## Ba2CaRe2N6 (C2/m)
DFT (r2SCAN) results
mh* (∥ b): 0.93 m₀
hole effective mass at 8° from the a axis: 8.9 m₀
hole mass 8° off the ab-plane normal: 34 m₀

## GaIn7Se5S3 (Pm, No. 6), nanosheet, 1 monolayer
r2SCAN+D3(BJ) results
cleavage energy Ecl: 0.26 J m⁻²

## Ti2KBr7 (P2_1/m, No. 11)
r2SCAN+U+rVV10 results
net spin moment: 0.00 μB/atom

## CrAg3F6 (R-3c, No. 167)
r2SCAN+U results
mean Cr spin moment together with the spin it induces in its surroundings: 3 μB

## C20H16Br4FeS8Se8 (P-1, No. 2), (010) biaxial strain, ε = -2.4%
r2SCAN+D3(BJ) results
distance from Fe to its farthest first-shell neighbor: 2.382 Å
out-of-plane strain ε⊥ for the (010) orientation: 2.776 %

## TaAlCaO5 (C2/c, No. 15), vacancy on the Ta sublattice
DD-RSH-CAM results
trap level Et − Ev (5−/3−): 4.58 eV
trap depth Ec − Et (5−/3−): 2.69 eV

## a-IGZO (In:Zn:Ga = 79:14:7)
r2SCAN with HSE06's shift results
remark: a learned potential made the glass
refractive index (633 nm): 2.141

## TiAg2BeTe4 (Ama2, No. 40)
DFT (PBEsol) results
volume: 27.7 Å³/atom

## NbY2B6 (P6/mmm, No. 191)
DFT (r2SCAN) results
density of states at the Fermi level: 0.21 per eV per atom

## stannous oxide (Cmce, No. 64), electron carriers
HSE06 + SOC results
Seebeck coefficient S at T = 600 K and doping concentration 1e+18 cm⁻³: -570 μV/K
Seebeck coefficient S at T = 600 K and doping concentration 1e+19 cm⁻³: -372 μV/K
Seebeck coefficient S at T = 600 K and doping concentration 1e+20 cm⁻³: -186 μV/K
Seebeck coefficient S at T = 600 K and doping concentration 1e+21 cm⁻³: -61 μV/K

## Ag3NaBr4 (I-42m, No. 121)
r2SCAN + SOC results
spin-orbit splitting energy Δ0 of the valence band: 0.12 eV
valence-band spin splitting: 5 meV
spin-splitting coefficient αVB: 0.12 eV Å
CB spin splitting: 0.00 meV

## SiSe2 (P2/c)
the study of doping limits (r2SCAN+rVV10, against HSE06's band edges) results
p-type doping limit above the VBM: -0.85 eV
n-type doping limit (E_CBM − EF): -0.57 eV
higher of the two doping limits, each measured into the gap from its band edge: -0.57 eV

## RhMg2Ba (Cmcm, No. 63)
DFT (r2SCAN) results
C44: 18.4 GPa
C55: 29.3 GPa
C66: 19.9 GPa

## MnScLi2S4 (P2/m, No. 10), neutral Cu interstitial defect, 32-atom simulation cell
AM05 results
near-Fermi-level density of states (DOS, window half-width ≈ 0.4 eV): 0.223 states/eV per atom
spin polarization around the Fermi energy: 83.68 %
total spin magnetic moment of the cell: 16.97 μB
maximum spin magnetic moment on a single atom: 3.916 μB

## CrTa3 (Immm, No. 71)
DFT (r2SCAN) results
formation energy: 0.09 eV per atom

## epsilon-vanadium oxyphosphate (Cc, No. 9), holes in the valence band
r2SCAN + SOC results
Seebeck coefficient S at room temperature and doping concentration 1e+18 cm⁻³: 721 μV/K
Seebeck coefficient S at room temperature and doping concentration 1e+19 cm⁻³: 523 μV/K
Seebeck coefficient S at room temperature and doping concentration 1e+20 cm⁻³: 327 μV/K
Seebeck coefficient S at room temperature and doping concentration 1e+21 cm⁻³: 145 μV/K

## MnNaKH6 (F-43m, No. 216)
WC results
net spin moment: 0.33 μB/atom

## Tc2Ti (I4/mmm, No. 139), Cu as a dilute alloying solute
DFT (r2SCAN) results
solution enthalpy ΔH_sol of copper: 0.28 eV
Cu solution enthalpy at saturation: 0.28 eV
relaxation volume of the Cu solute: -3.7 Å³
change in heat of solution ΔH_sol on going from the elemental reference to saturation: 0.00 eV

## TcRb2Cl2Br4 (I4/mmm, No. 139)
DFT (PBEsol) results
C33: 20.50 GPa
C44: 8.93 GPa
Poisson's ratio from the Hill-averaged bulk and shear moduli: 0.297
longitudinal sound velocity vl (polycrystalline): 2.404 km s⁻¹
speed of sound (shear waves, polycrystal): 1.292 km s⁻¹
θD from elastic constants: 140.1 K

## TaRhNi (P63/mmc)
DFT-LDA results
formation energy: -0.44 eV per atom

## C12H12ClNO2S3 (P-1, No. 2)
r2SCAN+rVV10 results
convex hull distance ΔE_hull: 237 meV per atom
energy of cohesion: 4.71 eV per atom
D_calc: 1.59 g/cc

## Im-3m Na(110) on R-3m KErTe2(0001), fit 2
r2SCAN+rVV10 results
shortest interatomic distance across the interface: 3.01 Å
interface dipole: 1.75 eV

## NiNb2O6 (P321)
r2SCAN+U results
d(log moment)/d(log volume): 0.03
B: 195 GPa

## Li4TeS (P4/mmm, No. 123)
DFT (r2SCAN) results
convex hull distance ΔE_hull: 45 meV per atom
energy of cohesion: 3.23 eV per atom
D_calc: 2.73 g/cc
E_form (SOC): -1.304 eV per atom